DFT results

Calculations on PmBr2F (R3m) with r2SCAN+rVV10 yield an electron mass (in the ab plane) of 0.69 m_e and an electron mass (along c) of 3.2 m_e.
Calculations on Tl2SeS4 (C2/m) with r2SCAN+rVV10 yield an electron mass (at 15° from c) of 0.25 m_e, an electron mass (along b) of 0.26 m_e and an electron mass (at 15° from the normal to the bc plane) of 0.71 m_e.